First-principles data

RbMg4Mn6O15 in Im-3m by r²SCAN => spin-wave bandwidth 169 meV, spin wave stiffness parameter Dsw 227 meV Å², exchange stiffness 6.7 pJ/m